Calculated properties

crystal, space group, method, result
LuScCd, P63/mmc, r²SCAN, volume of the conventional unit cell (Z = 2) 145.6 Å³
Mg2Ga2PN5, No. 44, r2SCAN+rVV10, volume of the conventional unit cell 221.8 Å³; number of formula units Z 2
KNaVMoO6, No. 129, r²SCAN, volume of the conventional unit cell 227.8 Å³; number of formula units Z 2
Na6Cl5F, No. 12, r²SCAN, volume of the conventional unit cell 489.4 Å³; number of atoms in the cell 24; volume per atom 20.39 Å³
BAlNAs, R3m, HISS, "volume of the conventional unit cell (hexagonal axes, Z = 6) 300.7 Å³; volume per atom 12.53 Å³"
Y3RhTe4, No. 9, r2SCAN+rVV10, volume of the conventional unit cell (32 atoms) 844.5 Å³
YTaO4, No. 14, GGA-PBEsol, volume of the conventional unit cell (Z = 2) 155.9 Å³
C7Si, No. 156, GGA-PBEsol, volume of the conventional unit cell 54.10 Å³; number of atoms in the cell 8
BiInAsSb, No. 160, r²SCAN, volume of the conventional unit cell (hexagonal axes) 331.4 Å³; number of atoms in the cell 12
MnCo2Ge, No. 225, GGA-PBE, volume of the conventional unit cell 189.3 Å³; number of formula units Z 4
CaCu3S3, No. 148, r²SCAN, "volume of the conventional unit cell (hexagonal axes, 42 atoms) 750.5 Å³; volume per atom 17.87 Å³"
Mn5Si2Al, No. 139, rVV10, volume of the conventional unit cell 184.7 Å³; number of atoms in the cell 16; volume per atom 11.55 Å³
WSn3O8, Pmmm, PET-OMAD-S (machine-learned potential), volume of the conventional unit cell (Z = 1) 145.5 Å³
ordered Zr0.5Ti0.5GeSi, No. 22, PET-OMat-S (machine-learned potential), volume of the conventional unit cell 394.8 Å³; number of atoms in the cell 24
Sr4Mg4SiGe3, Pm, PET-OMAD-S (machine-learned potential), volume of the conventional unit cell 300.1 Å³; number of formula units Z 1
double perovskite Ca3WO6, -, r²SCAN, volume of the conventional unit cell 256.8 Å³; number of formula units Z 2